Calculated properties

Task: estimate the r2SCAN+rVV10 result for CdH2SCl2 (Cmc21).
Answer: ΔE(VB1–VB2) 0.03 eV

Q: What does r2SCAN+rVV10 give for BaSrCdAsP (Cmc2_1)?
A: The ΔE(VB1–VB2) is 0.03 eV.

Task: estimate the r²SCAN result for LiInSeS (I2_12_12_1).
Answer: ΔE(VB1–VB2) 0.00 eV

Task: estimate the r²SCAN result for TlZnPO4 (P21).
Answer: ΔE(VB1–VB2) 0.00 eV

Q: What does r2SCAN+rVV10 give for Rb2Y2SnS6 (C2/m)?
A: The ΔE(VB1–VB2) is 0.00 eV.

Task: estimate the r2SCAN+rVV10 result for Ba3Sb2 (P-3m1).
Answer: ΔE(VB1–VB2) 0.94 eV

Task: estimate the r2SCAN+rVV10 result for rock-salt RbI (Fm-3m).
Answer: ΔE(VB1–VB2) 0.00 eV

Q: What does r²SCAN give for KTbP4O12 (P2_1)?
A: The ΔE(VB1–VB2) is 0.00 eV.

Task: estimate the r²SCAN result for BaNd2PtO5 (P4/mbm).
Answer: ΔE(VB1–VB2) 0.03 eV

Task: estimate the r²SCAN result for Sr6(BP4O16)(PO4) (I-4c2).
Answer: ΔE(VB1–VB2) 0.00 eV

Q: What does r²SCAN give for AgScW2O8 (C2/c)?
A: The ΔE(VB1–VB2) is 0.00 eV.

Task: estimate the r2SCAN+rVV10 result for Cs2UO2Br4 (P2_1/c).
Answer: ΔE(VB1–VB2) 0.00 eV

Q: What does r2SCAN+rVV10 give for Cd2Zn2TeSe3 (C2)?
A: The ΔE(VB1–VB2) is 0.00 eV.

Task: estimate the r²SCAN result for Li4(BH4)(NH2)3 (I213).
Answer: ΔE(VB1–VB2) 0.00 eV

Task: estimate the r²SCAN result for ordered Ba0.5Sr0.5HF3 (C2/c).
Answer: ΔE(VB1–VB2) 0.00 eV

Q: What does r2SCAN+rVV10 give for CsAuCl2 (P6_3/mmc)?
A: The ΔE(VB1–VB2) is 0.00 eV.

Q: What does r²SCAN give for ZrGeO4 (I41/a)?
A: The ΔE(VB1–VB2) is 0.00 eV.

Task: estimate the r2SCAN+rVV10 result for BaSrAuN (Cmcm).
Answer: ΔE(VB1–VB2) 0.14 eV

Q: What does r²SCAN give for Bi3BS6 (Cmc2_1)?
A: The ΔE(VB1–VB2) is 0.00 eV.

Q: What does r²SCAN give for AgMg4(AsO4)3 (I-42d)?
A: The ΔE(VB1–VB2) is 0.00 eV.

Task: estimate the r2SCAN+rVV10 result for K2LiLuAs2 (Ibam).
Answer: ΔE(VB1–VB2) 0.63 eV

Task: estimate the r²SCAN result for Na3Sc2AlSe6 (C2/m).
Answer: ΔE(VB1–VB2) 0.00 eV

Q: What does r2SCAN+rVV10 give for Ba2HI2Cl (P-4m2)?
A: The ΔE(VB1–VB2) is 0.81 eV.

Task: estimate the r2SCAN+rVV10 result for CsTeSe3 (P2_1/c).
Answer: ΔE(VB1–VB2) 0.44 eV

Q: What does r²SCAN give for NaHg2O2I (P6222)?
A: The ΔE(VB1–VB2) is 0.05 eV.

Task: estimate the r2SCAN+rVV10 result for CsK2Cu3As2 (R-3m).
Answer: ΔE(VB1–VB2) 0.00 eV

Task: estimate the r²SCAN result for Ba7BrClF12 (P-6).
Answer: ΔE(VB1–VB2) 0.11 eV

Q: What does r²SCAN give for KLiZrO3 (Cmcm)?
A: The ΔE(VB1–VB2) is 0.00 eV.

Task: estimate the r2SCAN+rVV10 result for ordered ZrI2.5Cl0.5 (Amm2).
Answer: ΔE(VB1–VB2) 2.27 eV

Task: estimate the r²SCAN result for YB5O9 (P2_1/c).
Answer: ΔE(VB1–VB2) 0.00 eV

Q: What does r²SCAN give for BaSc2(SeO3)4 (P-1)?
A: The ΔE(VB1–VB2) is 0.25 eV.

Task: estimate the r²SCAN result for CeTa4O12 (I4/mmm).
Answer: ΔE(VB1–VB2) 0.20 eV